Simulation summary

At the DFT (r2SCAN) level, In (space group I-43d) shows a conventional cell volume (12 atoms) of 318.4 Å³. According to DFT (r2SCAN), ZrWMoN2 (space group Cc) has a unit-cell volume of 244.6 Å³, a number of atoms in the cell of 20 and a volume per atom of 12.23 Å³. According to PET-OMat-S (machine-learned potential), ZrBa2Li2S5 (space group C2/m) has a unit cell volume (20 atoms) of 475.3 Å³ and a volume per atom of 23.76 Å³. At the DFT (r2SCAN) level, VBiO4 (space group P2_1/c) shows a unit cell volume (Z = 4) of 368.6 Å³. At the MACE-MPA-0 (machine-learned potential) level, AlSr2GeAs (space group P2_1/m) shows a cell volume of 299.5 Å³, a number of atoms in the cell of 10 and a volume per atom of 29.95 Å³. According to DFT (r2SCAN), hexagonal Na3Sb (space group P63/mmc) has a unit cell volume of 232.2 Å³ and a number of atoms in the cell of 8. According to r2SCAN+U, Ac2NiMnO6 (space group I4/mmm) has a unit cell volume of 484.8 Å³ and a number of formula units Z of 4. According to r2SCAN+U, FeCuLaSrO5 (space group Cc) has a unit cell volume (Z = 4) of 492.5 Å³. According to DFT (r2SCAN), IrAgCu2Al4 (space group P3m1) has a cell volume (Z = 1) of 119.7 Å³. According to DFT (r2SCAN), CrY3O6 (space group R-3) has a cell volume (hexagonal axes, 60 atoms) of 805.2 Å³. According to hybrid DFT (HSE06), RuRb4O4 (space group C2/m) has a cell volume of 389.7 Å³ and a number of atoms in the cell of 18. According to DFT (PBE), CuCs2F4 (space group Cmce) has a volume of the conventional unit cell (Z = 4) of 591.9 Å³.